Pd2Pt2Al in I4/mmm
functional: EAM (force field)
remark: doubtful: it relaxed to a cell whose proportions differ from the given one's by over 8%
unit-cell volume: 151.8 Å³
number of atoms in the cell: 10
volume per atom: 15.18 Å³

TaCoRh2 in P4/mmm
functional: MACE-MPA-0 (machine-learned potential)
unit-cell volume (4 atoms): 56.10 Å³
volume per atom: 14.03 Å³

V5Ru2Os in I4/mmm
functional: r²SCAN+rVV10
unit-cell volume (Z = 2): 210.7 Å³

monoclinic zinc tungstate
functional: WC
unit-cell volume: 132.0 Å³
number of formula units Z: 2
volume per atom: 11.00 Å³

RhCoNiAl3 in Immm
functional: DFT (PBEsol)
unit-cell volume: 293.4 Å³
number of formula units Z: 4

ScSiTe3 in P-31m
functional: r²SCAN+rVV10
unit-cell volume: 305.9 Å³
number of formula units Z: 2
volume per atom: 30.59 Å³

alpha-quartz silica in P3221
functional: PET-OMAD-S (machine-learned potential)
unit-cell volume: 116.0 Å³
number of formula units Z: 3

K4CoNi3F12 in Im-3m
functional: PBE+U
unit-cell volume: 542.8 Å³
number of formula units Z: 2